Computed values

We ran DFT (r2SCAN) on tetragonal WMo₄Cr (No. 123) and found that its N(E_F) is 0.48 per eV per atom.
We ran r2SCAN+rVV10 on monoclinic Rb₃La₂PaSe₆ (No. 12) and found that its N(E_F) is 0.49 per eV per atom.
When HfZrO (P3m1) is calculated with DFT (r2SCAN), the N(E_F) is 0.24 per eV per atom.
We ran DFT (r2SCAN) on orthorhombic Sr₂PtP₃ (No. 69) and found that its N(E_F) is 0.33 per eV per atom.
We ran DFT (r2SCAN) on monoclinic Ta₅W (No. 12) and found that its N(E_F) is 1.03 per eV per atom.
When cubic RuSn (No. 221) is calculated with DFT (r2SCAN), the N(E_F) is 0.17 per eV per atom.
When orthorhombic HfTi₂Ru (No. 71) is calculated with DFT (r2SCAN), the N(E_F) is 1.00 per eV per atom.
We ran DFT (r2SCAN) on UIrGe2 (Immm) and found that its N(E_F) is 0.60 per eV per atom.
We ran DFT (r2SCAN) on Pd3AuSb8 (R-3) and found that its N(E_F) is 0.29 per eV per atom.
When MgTiNiIr (F-43m) is calculated with DFT (r2SCAN), the N(E_F) is 0.63 per eV per atom.
When Rh6IrPd (C2/m) is calculated with DFT (r2SCAN), the N(E_F) is 1.19 per eV per atom.
We ran DFT (r2SCAN) on tetragonal YbCo₂Si₂ (No. 139) and found that its N(E_F) is 0.81 per eV per atom.
We ran DFT (r2SCAN) on monoclinic Ba₂Sr₅ (No. 15) and found that its N(E_F) is 0.44 per eV per atom.
We ran DFT (r2SCAN) on monoclinic Ti₂Nb₄C₃P₃ (No. 15) and found that its N(E_F) is 0.25 per eV per atom.
We ran r2SCAN+rVV10 on monoclinic Y₆BiSb₂Te₃ (No. 12) and found that its N(E_F) is 0.39 per eV per atom.
We ran DFT (r2SCAN) on trigonal La₃Rh₂ (No. 164) and found that its N(E_F) is 0.78 per eV per atom.
We ran DFT (r2SCAN) on cubic ScHfFe₂ (No. 225) and found that its N(E_F) is 1.15 per eV per atom.
When tetragonal TiV₃Pd₁₂ (No. 123) is calculated with DFT (r2SCAN), the N(E_F) is 0.49 per eV per atom.
When monoclinic Y₄PdTe₂Se (No. 10) is calculated with r2SCAN+rVV10, the N(E_F) is 0.54 per eV per atom.
We ran DFT (r2SCAN) on Ca3Pd2Ag (Cmmm) and found that its N(E_F) is 0.28 per eV per atom.
When orthorhombic NbIrB₃ (No. 63) is calculated with DFT (r2SCAN), the N(E_F) is 0.25 per eV per atom.
We ran DFT (r2SCAN) on orthorhombic MnGaSe₃ (No. 62) and found that its N(E_F) is 0.25 per eV per atom.
When tetragonal ScNbCoRu (No. 99) is calculated with DFT (r2SCAN), the N(E_F) is 0.66 per eV per atom.
We ran DFT (r2SCAN) on hexagonal ScPt₂Zn₃ (No. 191) and found that its N(E_F) is 0.52 per eV per atom.